With DFT (PBEsol), we obtain for hexagonal PdBi (P6_3/mmc) a logarithmic average phonon frequency ω_log of 8.1 meV, a clean-limit London penetration depth of 34 nm, a superconducting coherence length in the clean limit of 1990 nm and a twice the first moment of the Eliashberg function α²F(ω) of 48 meV².
With DFT (PBEsol), we obtain for cubic InSn3Te4 (Pm-3m) a logarithmic average phonon frequency ω_log of 8.7 meV, a clean-limit London penetration depth of 94 nm, a superconducting coherence length in the clean limit of 642 nm and a twice the first moment of the Eliashberg function α²F(ω) of 46 meV².
Calculations on tetragonal ThPt2Be2 (I4/mmm) with DFT (PBEsol) yield a logarithmic average phonon frequency ω_log of 16.1 meV, a clean-limit London penetration depth of 48 nm, a superconducting coherence length in the clean limit of 1075 nm and a twice the first moment of the Eliashberg function α²F(ω) of 371 meV².
Calculations on orthorhombic LaSn2 (Cmmm) with DFT (PBEsol) yield a logarithmic average phonon frequency ω_log of 8.5 meV, a clean-limit London penetration depth of 55 nm, a superconducting coherence length in the clean limit of 730 nm and a twice the first moment of the Eliashberg function α²F(ω) of 61 meV².
With DFT (PBEsol), we obtain for Nb3Re3Si2B (P-62m) a logarithmic average phonon frequency ω_log of 19.8 meV, a clean-limit London penetration depth of 100 nm, a superconducting coherence length in the clean limit of 34 nm, a superconducting gap variation over the Fermi surface of 30 % and a twice the first moment of the Eliashberg function α²F(ω) of 435 meV².
With DFT (PBEsol), we obtain for tetragonal La2AcIn (P4/mmm) a logarithmic average phonon frequency ω_log of 7.0 meV, a clean-limit London penetration depth of 73 nm, a superconducting coherence length in the clean limit of 21 nm, a superconducting gap variation over the Fermi surface of 23 % and a twice the first moment of the Eliashberg function α²F(ω) of 88 meV².
With DFT (PBEsol), we obtain for tetragonal LuRuH (P4/mmm) a logarithmic average phonon frequency ω_log of 20.3 meV and a twice the first moment of the Eliashberg function α²F(ω) of 586 meV².
Calculations on monoclinic BaC (C2/m) with DFT (PBEsol) yield a logarithmic average phonon frequency ω_log of 13.5 meV and a twice the first moment of the Eliashberg function α²F(ω) of 290 meV².
With DFT (r2SCAN), we obtain for hexagonal Nb2GeB2 (P6_3/mmc) a logarithmic average phonon frequency ω_log of 23.2 meV, a clean-limit London penetration depth (r2SCAN) of 50 nm, a r2SCAN superconducting coherence length in the clean limit of 1818 nm and a twice the first moment of the Eliashberg function α²F(ω) in r2SCAN of 437 meV².
With DFT (PBEsol), we obtain for cubic SbPo (Fm-3m) a logarithmic average phonon frequency ω_log of 7.9 meV, a clean-limit London penetration depth of 24 nm, a superconducting coherence length in the clean limit of 412 nm, a superconducting gap variation over the Fermi surface of 42 % and a twice the first moment of the Eliashberg function α²F(ω) of 62 meV².
With DFT (PBEsol), we obtain for tetragonal PbThSe (P4/nmm) a logarithmic average phonon frequency ω_log of 10.7 meV and a twice the first moment of the Eliashberg function α²F(ω) of 32 meV².
With DFT (PBEsol), we obtain for cubic PdGaSb (F-43m) a logarithmic average phonon frequency ω_log of 8.1 meV, a clean-limit London penetration depth of 40 nm, a superconducting coherence length in the clean limit of 782 nm, a superconducting gap variation over the Fermi surface of 28 % and a twice the first moment of the Eliashberg function α²F(ω) of 71 meV².
Calculations on cubic LiHf2Re (Fm-3m) with DFT (PBEsol) yield a logarithmic average phonon frequency ω_log of 13.1 meV, a clean-limit London penetration depth of 47 nm, a superconducting coherence length in the clean limit of 755 nm and a twice the first moment of the Eliashberg function α²F(ω) of 151 meV².